First-principles data

Hg2SCN (P-1) by optB88-vdW -> density 6.78 g/cm³
Os2Re2PrB4 (P-4) by DFT-PBE -> density 13.18 g/cm³, energy above competing phases 33 meV/atom, states at Fermi level 0.45 per eV per atom
CrMnSBr2 (Cm) by r²SCAN+rVV10 -> density 4.44 g/cm³, cohesive energy 3.68 eV/atom
PON (C2) by r²SCAN+rVV10 -> density 2.24 g/cm³, cohesive energy 5.01 eV/atom
cubic MnZrF6 (Fm-3m) by DFT-r2SCAN -> density 3.10 g/cm³, cohesive energy 5.38 eV/atom; vs observed: density 3.177 g/cm³ (cubic, ordered ReO3 type, X-ray density)
PaH2 (Fm-3m) by DFT-PBEsol -> density 10.86 g/cm³, states at Fermi level 2.21 per eV per atom
LuNa2RbF6 (P42/n) by DFT-r2SCAN -> density 4.50 g/cm³, cohesive energy 4.77 eV/atom
TiCu2K2S4 (P42/mcm) by r²SCAN+rVV10 -> density 3.30 g/cm³, energy above competing phases -60 meV/atom, cohesive energy 4.27 eV/atom